{"compound": "FePS", "space_group": "P2/m", "method": "r2SCAN meta-GGA", "interband imaginary permittivity ε″ at 3 eV": 25, "interband imaginary permittivity ε″ at 5 eV": 12}
{"compound": "rhombohedral Sr3Pd7Ag2", "space_group": "R-3m", "method": "r2SCAN meta-GGA", "interband imaginary permittivity ε″ at 3 eV": 10, "interband imaginary permittivity ε″ at 5 eV": 5.0}
{"compound": "tetragonal SrIn3Ga", "space_group": "I4mm", "method": "r2SCAN meta-GGA", "interband imaginary permittivity ε″ at 3 eV": 16, "interband imaginary permittivity ε″ at 5 eV": 3.9}
{"compound": "tetragonal NiIrIn2", "space_group": "P4/mmm", "method": "r2SCAN meta-GGA", "interband imaginary permittivity ε″ at 0.5 eV": 74, "interband imaginary permittivity ε″ at 0.75 eV": 28, "interband imaginary permittivity ε″ at 1 eV": 25, "interband imaginary permittivity ε″ at 1.25 eV": 26, "interband imaginary permittivity ε″ at 1.5 eV": 13, "interband imaginary permittivity ε″ at 2 eV": 11}
{"compound": "tetragonal SrAu2GaSn", "space_group": "P4/nmm", "method": "r2SCAN meta-GGA", "interband imaginary permittivity ε″ at 0.5 eV": 37, "interband imaginary permittivity ε″ at 0.75 eV": 29, "interband imaginary permittivity ε″ at 1 eV": 47, "interband imaginary permittivity ε″ at 1.25 eV": 35, "interband imaginary permittivity ε″ at 1.5 eV": 23, "interband imaginary permittivity ε″ at 2 eV": 16}
{"compound": "ScRuGa2", "space_group": "Fm-3m", "method": "r2SCAN meta-GGA", "interband imaginary permittivity ε″ at 3 eV": 9.6, "interband imaginary permittivity ε″ at 5 eV": 14}
{"compound": "tetragonal Hf2Pd", "space_group": "I4/mmm", "method": "r2SCAN meta-GGA", "interband imaginary permittivity ε″ at 0.5 eV": 29, "interband imaginary permittivity ε″ at 0.75 eV": 31, "interband imaginary permittivity ε″ at 1 eV": 25, "interband imaginary permittivity ε″ at 1.25 eV": 26, "interband imaginary permittivity ε″ at 1.5 eV": 23, "interband imaginary permittivity ε″ at 2 eV": 28}
{"compound": "tetragonal Co3ZnAl2", "space_group": "P4/mmm", "method": "r2SCAN meta-GGA", "interband imaginary permittivity ε″ at 3 eV": 9.7, "interband imaginary permittivity ε″ at 5 eV": 11}